Computed values

Compound; Symmetry; Method; Remark; Energy above hull [meV/atom]; Density [g/cm³]; Formation energy with spin-orbit coupling [eV/atom]
Tl2TbDySe4; P2/m; r2SCAN+rVV10; 4f levels left out; 0.0; 7.62; -1.574